compound; symmetry; functional; unit-cell volume [Å³]; number of formula units Z
LiAl(SO4)2; P-4; DFT (r2SCAN); 175.6; 1
BaCaSe2; P63/mmc; WC; 239.0; 2